r²SCAN+rVV10 run on Cs3BiCl6 (cesium hexachlorobismuthate(III)) (P21/c, no. 14) finished: magnetic moment = 0.00 μ_B/atom
r²SCAN+rVV10 run on NbRbO2Cl2 (P21/m, no. 11) finished: magnetic moment = 0.00 μ_B/atom
r²SCAN run on Li2SnSe3 (Cc) finished: magnetic moment = 0.00 μ_B/atom
r²SCAN+U run on Fe4Cu3HoO12 (Im-3, no. 204) (remark: 4f moments left out) finished: magnetic moment = 0.00 μ_B/atom
r²SCAN run on W5CrP2 (P-4m2) finished: magnetic moment = 0.00 μ_B/atom
r²SCAN run on Zr3Bi2Lu3O8 (P4/mmm, no. 123) finished: magnetic moment = 0.00 μ_B/atom
DFT-LDA run on TlAu3K2 (Pmma, no. 51) finished: magnetic moment = 0.00 μ_B/atom
vdW-DF-cx run on BeSrSi2 (Cmcm, no. 63) finished: magnetic moment = 0.00 μ_B/atom